At the r2SCAN+D4 level, Ti₂VS₄ [C2/m] shows a heat of formation of -1.59 eV per atom. At the SevenNet-0 (machine-learned potential) level, ScTaO₄ [Cmmm] shows a heat of formation of -3.20 eV per atom. At the r²SCAN level, Be(OH)F [Pmn21] shows a heat of formation of -2.40 eV per atom. According to r²SCAN, La₂Sb₃Te [P4mm] has a heat of formation of -1.16 eV per atom.